Calculated properties

Conduction-band electrons in cubic ScN was studied in r2SCAN with spin–orbit coupling (remark: The undoped crystal's own electrons and holes change the coefficient by 10 μV/K or more up to 10¹⁹ per cm³ at 600 K and up to 10¹⁹ at 900 K, and the second set's often at heavier doping and lower temperature too. Those values hang on the gap, and on giving electrons and holes the same relaxation time. r2SCAN usually makes a gap too narrow. HSE06 gives these bands a gap of 0.91 eV), where its Seebeck coefficient α for a doping density of 1e+18/cm³ at 600 K equals -181 uV/K, its Seebeck coefficient α for a doping density of 1e+19/cm³ at 600 K equals -315 uV/K, its Seebeck coefficient α for a doping density of 1e+20/cm³ at 600 K equals -164 uV/K and its Seebeck coefficient α for a doping density of 1e+21/cm³ at 600 K equals -49 uV/K.
P-type conduction in Ba₂SrMoO₆ (I4/m, no. 87) was studied in r2SCAN with spin–orbit coupling (remark: The holes are so heavy that they may hop rather than move in bands, which the calculation assumes), where its Seebeck coefficient α for a doping density of 1e+18/cm³ at 600 K equals 842 uV/K, its Seebeck coefficient α for a doping density of 1e+19/cm³ at 600 K equals 644 uV/K, its Seebeck coefficient α for a doping density of 1e+20/cm³ at 600 K equals 446 uV/K and its Seebeck coefficient α for a doping density of 1e+21/cm³ at 600 K equals 246 uV/K.
Within HSE06 with spin–orbit coupling, conduction-band electrons in YMoB₄ (Pbam, no. 55) is found to have a Seebeck coefficient α for a doping density of 1e+18/cm³ at 600 K of -292 uV/K, a Seebeck coefficient α for a doping density of 1e+19/cm³ at 600 K of -466 uV/K, a Seebeck coefficient α for a doping density of 1e+20/cm³ at 600 K of -284 uV/K and a Seebeck coefficient α for a doping density of 1e+21/cm³ at 600 K of -116 uV/K.
Conduction-band electrons in wurtzite MgSe was studied in r2SCAN with spin–orbit coupling, where its Seebeck coefficient α for a doping density of 1e+18/cm³ at 600 K equals -389 uV/K, its Seebeck coefficient α for a doping density of 1e+19/cm³ at 600 K equals -200 uV/K and its Seebeck coefficient α for a doping density of 1e+20/cm³ at 600 K equals -64 uV/K.